First-principles data

Crystal	Space group	System	Theory	Result
(100)-oriented CoPTe surface	Pmn2_1	5.4 Å thick	PET-OMat-S (machine-learned potential)	γ_surf 0.9 J/m^2
CrVO2Cl2	Pmm2	-	HSE	maximum absolute local magnetic moment on Cr (atomic-sphere integration) 2.46 Bohr magnetons; maximum absolute local magnetic moment on V (atomic-sphere integration) 1.53 Bohr magnetons